Computed values

compound; space group; case; method; result
Cs2SrSnCl6; Fm-3m; -; r2SCAN+rVV10; "V_zz(Cs) 0.00 ×10²¹ V/m²; V_zz(Sr) 0.00 ×10²¹ V/m²; V_zz(Sn) 0.00 ×10²¹ V/m²; V_zz(Cl) 4.81 ×10²¹ V/m²; quadrupole asymmetry parameter for chlorine 0.00; size of the Cl NMR quadrupolar coupling C_Q 9.51 MHz"
SnF4 (stannic fluoride); I4_1/a; -; r2SCAN + SOC; "spin-splitting energy ΔE (VB) 0.00 meV; valence-band linear Rashba/Dresselhaus spin-splitting coefficient 0.00 eV Å; CB spin splitting 0.00 meV; conduction band spin splitting parameter α_c 0.00 eV Å"
Mg3O4Zn; Pm-3m; aluminum at the zinc position; HSE06 hybrid DFT; "donor level (+/0) above E_v 4.17 eV; donor level (+/0) below E_c 0.03 eV"
BCuPt6Y2; R-3m; -; r2SCAN meta-GGA; resistivity × MFP, worst axis 27.8 ×10⁻¹⁶ Ω m²
AuC2Na; C2/m; -; r2SCAN meta-GGA; average volume per atom 18.1 Å^3/atom
La4AgSn8; Pmm2; -; r2SCAN meta-GGA; "per-atom electron population of the occupied La(5d) states 2.2; occupied La 5d band center relative to the Fermi level -1.89 eV; per-atom electron population of the occupied La(4f) states 0.1; occupied La 4f band center relative to the Fermi level -1.32 eV; per-atom electron population of the occupied Ag(4d) states 9.7; occupied Ag 4d band center relative to the Fermi level -5.46 eV"
Pd2RhS4; Imma; -; r2SCAN meta-GGA; resistivity × MFP, worst axis 26.6 ×10⁻¹⁶ Ω m²
CaVCl4; C2/m; -; r2SCAN+U+rVV10; "formation energy relative to the convex hull 41 meV/atom; crystal density 2.63 g/cm³"